With LDA, we obtain for 4H-germanium (P6_3/mmc, #194) a cell volume (8 atoms) of 180.9 Å³.
With PET-OMAD-S (machine-learned potential), we obtain for HfWCN (P3m1, #156) a cell volume (4 atoms) of 44.19 Å³.
Calculations on alpha-cristobalite SiO2 (P41212) with GGA-PBEsol yield a cell volume of 179.3 Å³, a number of atoms in the cell of 12 and a volume per atom of 14.94 Å³.
With r²SCAN, we obtain for NbNiAu (P-6m2) a cell volume of 45.12 Å³ and a number of formula units Z of 1.
With GGA-PBEsol, we obtain for germanium dioxide (P6_3/mmc, #194) (remark: doubtful) a cell volume of 250.1 Å³, a number of atoms in the cell of 12 and a volume per atom of 20.84 Å³.
With r²SCAN, we obtain for Fe15Co12Cu2Ga3 (P-4m2, #115) a cell volume (32 atoms) of 374.4 Å³ and a volume per atom of 11.70 Å³.
With r²SCAN+SOC, we obtain for Ba3Mg2 (P4/mmm) a cell volume of 470.0 Å³ and a number of atoms in the cell of 10.
With SevenNet-0 (machine-learned potential), we obtain for ZrNiSi2 (Pmn2_1, #31) a cell volume (Z = 2) of 115.5 Å³ and a volume per atom of 14.43 Å³.